Calculated properties

Calculations on Ba3Ir2Ga3 in Cmcm, #63 with r²SCAN yield an energy above hull of 39 meV/atom, a cohesive energy of 4.12 eV/atom, a states at Fermi level of 0.58 per eV per atom, an unenhanced Sommerfeld coefficient of 10.96 mJ/(mol K²), a density of 7.72 g/cm³ and a formation energy with spin-orbit coupling of -0.497 eV/atom.
With r²SCAN, we obtain for LaPd2PtSi in P4mm, #99 an energy above hull of 0.0 meV/atom, a cohesive energy of 5.53 eV/atom, a states at Fermi level of 0.53 per eV per atom, an unenhanced Sommerfeld coefficient of 6.25 mJ/(mol K²), a density of 10.12 g/cm³ and a formation energy with spin-orbit coupling of -1.014 eV/atom.
With r²SCAN, we obtain for CaGaTeO6 in P-31c, #163 an energy above hull of 129 meV/atom, a cohesive energy of 4.46 eV/atom, a states at Fermi level of 0.67 per eV per atom, an unenhanced Sommerfeld coefficient of 14.13 mJ/(mol K²), a density of 4.83 g/cm³ and a formation energy with spin-orbit coupling of -1.760 eV/atom.
With r²SCAN, we obtain for MnRhGe in P6_3/mmc, #194 an energy above hull of 69 meV/atom, a cohesive energy of 4.65 eV/atom, a states at Fermi level of 0.42 per eV per atom, an unenhanced Sommerfeld coefficient of 2.94 mJ/(mol K²) and a density of 8.86 g/cm³.